{"compound": "orthorhombic Mg2InSbN4", "space_group": "Pmn21", "system": "Sn_In defect", "method": "r2SCAN with HSE06 band edges", "trap level E_t − E_v (0/+1) [eV]": 2.21, "trap depth E_c − E_t (0/+1) [eV]": 0.03}
{"compound": "monoclinic Ge2SiS4", "space_group": "P21/c", "system": "S_Si defect", "method": "DFT-HSE06", "trap level E_t − E_v (0/+2) [eV]": 0.94, "trap depth E_c − E_t (0/+2) [eV]": 2.11, "trap level E_t − E_v (-1/0) [eV]": 1.46, "trap depth E_c − E_t (-1/0) [eV]": 1.59, "trap level E_t − E_v (-2/-1) [eV]": 1.50, "trap depth E_c − E_t (-2/-1) [eV]": 1.55}
{"compound": "β-SrCN2", "system": "Y_Sr defect", "method": "DFT-HSE06", "trap level E_t − E_v (0/+1) [eV]": 4.23, "trap depth E_c − E_t (0/+1) [eV]": 0.15, "trap level E_t − E_v (-1/0) [eV]": 4.31, "trap depth E_c − E_t (-1/0) [eV]": 0.07}
{"compound": "orthorhombic La2S3", "space_group": "Pnma", "system": "Ca_La defect, on the 4c site with fractional coordinates (0.14, 0.25, 0.2)", "method": "r2SCAN+rVV10 with HSE06 band edges", "remark": "further charges may be stable", "trap level E_t − E_v (-1/+1) [eV]": 0.37, "trap depth E_c − E_t (-1/+1) [eV]": 1.36}
{"compound": "orthorhombic La4Bi2S9", "space_group": "Pnma", "system": "V_La defect, on the 4c site with fractional coordinates (0.32, 0.25, 0.27)", "method": "DFT-HSE06", "trap level E_t − E_v (+1/+3) [eV]": 0.49, "trap depth E_c − E_t (+1/+3) [eV]": 1.22, "trap level E_t − E_v (-1/+1) [eV]": 0.75, "trap depth E_c − E_t (-1/+1) [eV]": 0.95, "trap level E_t − E_v (-3/-1) [eV]": 0.83, "trap depth E_c − E_t (-3/-1) [eV]": 0.88}
{"compound": "zinc-blende GaAs", "space_group": "F-43m", "system": "Sn_Ga-Cu_Ga complex", "method": "DFT-HSE06", "trap level E_t − E_v (-1/0) [eV]": 0.26, "trap depth E_c − E_t (-1/0) [eV]": 1.09}
{"compound": "orthorhombic HfSnO4", "space_group": "Cmmm", "system": "V_Sn defect", "method": "DFT-HSE06", "trap level E_t − E_v (+3/+4) [eV]": 0.38, "trap depth E_c − E_t (+3/+4) [eV]": 3.73, "trap level E_t − E_v (0/+1) [eV]": 1.34, "trap depth E_c − E_t (0/+1) [eV]": 2.78, "trap level E_t − E_v (-4/0) [eV]": 1.67, "trap depth E_c − E_t (-4/0) [eV]": 2.44}
{"compound": "rhombohedral AgBS2", "space_group": "R3c", "system": "P_S defect, site 18b, x/a = 0.13, y/b = 0.02, z/c = 0.12", "method": "r2SCAN with HSE06 band edges", "remark": "further charges may be stable", "trap level E_t − E_v (-1/0) [eV]": 0.74, "trap depth E_c − E_t (-1/0) [eV]": 2.29}
{"compound": "monoclinic Sr2Ge2Se5", "space_group": "P21/c", "system": "N_Se defect, Wyckoff position 4e at (0.1, 0.09, 0.94)", "method": "r2SCAN+rVV10 with HSE06 band edges", "trap level E_t − E_v (0/+1) [eV]": 0.38, "trap depth E_c − E_t (0/+1) [eV]": 1.77, "trap level E_t − E_v (-1/0) [eV]": 0.46, "trap depth E_c − E_t (-1/0) [eV]": 1.69}
{"compound": "a-TiO2", "system": "H_O defect, mean across sites", "method": "DFT-HSE06", "remark": "this method failed its lab check; a learned potential made the glass; the carrier often lies away from the defect", "trap level E_t − E_v (-1/0) [eV]": 3.46, "trap depth E_c − E_t (-1/0) [eV]": 0.78, "trap level E_t − E_v (-1/+1) [eV]": 3.55, "trap depth E_c − E_t (-1/+1) [eV]": 0.69}
{"compound": "hexagonal ZnWN2", "space_group": "P63/mmc", "system": "H_i defect", "method": "DD-RSH-CAM", "trap level E_t − E_v (0/+1) [eV]": 0.84, "trap depth E_c − E_t (0/+1) [eV]": 0.00}
{"compound": "rhombohedral TlBiTe2", "space_group": "R-3m", "system": "Bi_i defect", "method": "DFT-HSE06", "remark": "further charges may be stable", "trap level E_t − E_v (+2/+3) [eV]": 0.33, "trap depth E_c − E_t (+2/+3) [eV]": 0.33, "trap level E_t − E_v (+1/+2) [eV]": 0.38, "trap depth E_c − E_t (+1/+2) [eV]": 0.29, "trap level E_t − E_v (-1/+1) [eV]": 0.54, "trap depth E_c − E_t (-1/+1) [eV]": 0.12}
{"compound": "nowackiite (Cu6Zn3As4S12)", "system": "V_S defect, site 9b, x/a = 0.19, y/b = 0.13, z/c = 0.75", "method": "DD-RSH-CAM", "trap level E_t − E_v (0/+1) [eV]": 0.71, "trap depth E_c − E_t (0/+1) [eV]": 1.24}
{"compound": "stannite Ag2CdGeSe4", "space_group": "I-42m", "system": "Cd_Ge defect", "method": "r2SCAN+rVV10 with HSE06 band edges", "trap level E_t − E_v (-1/0) [eV]": 0.41, "trap depth E_c − E_t (-1/0) [eV]": 0.47, "trap level E_t − E_v (-2/-1) [eV]": 0.82, "trap depth E_c − E_t (-2/-1) [eV]": 0.06}
{"compound": "tetragonal K2UO4", "space_group": "I4/mmm", "system": "H_i defect", "method": "r2SCAN with HSE06 band edges", "trap level E_t − E_v (0/+1) [eV]": 2.45, "trap depth E_c − E_t (0/+1) [eV]": 1.47}
{"compound": "chalcopyrite CdSiSb2", "system": "Al_Si defect", "method": "DFT-HSE06", "trap level E_t − E_v (-1/0) [eV]": 0.01, "trap depth E_c − E_t (-1/0) [eV]": 0.93}